DFT results

Crystal; Space group; Functional; Result
SrPbTiSnO₆; R3m, No. 160; DFT-PBE; "unit cell volume (hexagonal axes) 396.1 Å³; number of formula units Z 3"
Cs₄LiFeBr₈; P4/mmm, No. 123; DFT-PBEsol; unit cell volume (14 atoms) 596.3 Å³